GGA-PBEsol run on BeGaNbOs (F-43m, #216) finished: unit cell volume = 219.9 Å³, number of formula units Z = 4
rigid-ion Morse (force field) run on Ba2O3Sr (Immm, #71) finished: unit cell volume = 234.1 Å³, number of atoms in the cell = 12